Simulation summary

At the r²SCAN level, HfPtZn2 [F-43m] shows a DOS(E_F) of 0.40 per eV per atom. According to r²SCAN, PtSi [Cmcm] has a DOS(E_F) of 0.27 per eV per atom.